* Ruddlesden-Popper Ba2SnO4 (I4/mmm), Ba vacancy, in the growth that favours it most: r2SCAN with HSE06 band edges defect formation energy at the valence band maximum (q = +2) 3.80 eV, defect formation energy at the valence band maximum (q = 0) 4.90 eV, defect formation energy at the valence band maximum (q = -1) 4.92 eV, defect formation energy at the valence band maximum (q = -2) 6.17 eV
* SiO2 layer on 4H-SiC(0001) with Si replaced by La at the interface, 1.74×10¹⁴ atoms/cm²: hybrid DFT (HSE06) (remark: energies inside the oxide are probably several eV too high; an idealized interface; this method failed its lab check) energy difference between the impurity substituting for Si in the 4H-SiC bulk region and the impurity at the main interface site (bulk minus interface) 5.26 eV, ΔE(X_Si, interface) vs. main interface site 0.00 eV, energy at the Si site in bulk SiO2 relative to the main interface site 2.45 eV